DFT results

Formula, Space group, Method, Result
ScBSe3, I-4m2, GGA-PBEsol, unit cell volume (Z = 2) 198.6 Å³
ScHf3Te8, C2/m, rVV10, volume of the unit cell 772.2 Å³; number of atoms in the cell 24
NdCrOSeS, C2/m, r²SCAN, unit cell volume (Z = 4) 353.6 Å³
Ti2AsPo2, R-3m, r2SCAN+rVV10, "unit cell volume (hexagonal axes, Z = 3) 365.7 Å³; volume per atom 24.38 Å³"